First-principles data

Compound & Symmetry & Method & Result \\
\hline
CaCuGa & Pnma & r2SCAN+rVV10 & unit cell volume 228.7 Å³; number of atoms in the cell 12 \\
Mg$_{2}$TeS & Cm & revTPSS & volume of the conventional unit cell 446.0 Å³; number of formula units Z 4 \\
HgCs$_{2}$Se$_{2}$ & Pbam & AM05 & conventional cell volume (10 atoms) 422.6 Å³ \\
InCdCuS$_{3}$ & Cm & DFT-LDA & unit cell volume 257.5 Å³; number of atoms in the cell 12 \\
K2NaBiSb2 & Ibam & r2SCAN+rVV10 & volume of the conventional unit cell 879.4 Å³; number of formula units Z 4 \\
Ni$_{2}$CoMo & I4/mmm & DFT (PBEsol) & volume of the conventional unit cell (8 atoms) 90.64 Å³; volume per atom 11.33 Å³ \\
SnBaPo$_{2}$ & R$\bar{3}$m & DFT (PBE) & cell volume V (hexagonal axes, 12 atoms) 494.6 Å³ \\
vacancy-ordered double perovskite cesium hexabromotellurate(IV) & - & r2SCAN meta-GGA & unit cell volume (Z = 4) 1359 Å³ \\
AlNbTiC & P$\bar{6}$m2 & TPSS & cell volume 113.5 Å³; number of formula units Z 2 \\
cadmium thioindate (CdIn$_{2}$S$_{4}$) & I$\bar{4}$ & r2SCAN meta-GGA & unit-cell volume 366.4 Å³; number of atoms in the cell 14 \\
Zn$_{3}$Pb$_{2}$S$_{4}$Se & R3m & r2SCAN meta-GGA & unit-cell volume (hexagonal axes) 756.3 Å³; number of formula units Z 3 \\
CdZnSe2 & Cm & PET-OMAD-S+D3(BJ) (machine-learned potential) & unit cell volume (16 atoms) 389.3 Å³ \\
SrCu2(TeO3)2Cl2 & P21 & r2SCAN+U & conventional cell volume (Z = 2) 434.2 Å³ \\
In$_{3}$Cs$_{2}$I$_{11}$ & C2 & DFT (PBE) & volume of the conventional unit cell 3598 Å³; number of atoms in the cell 32; volume per atom 112.4 Å³ \\
D023 InPd$_{3}$ & - & r2SCAN meta-GGA & cell volume 256.0 Å³; number of atoms in the cell 16; volume per atom 16.00 Å³ \\
ScHI & R$\bar{3}$m & vdW-DF3-opt2 & cell volume (hexagonal axes, 18 atoms) 355.1 Å³; volume per atom 19.73 Å³ \\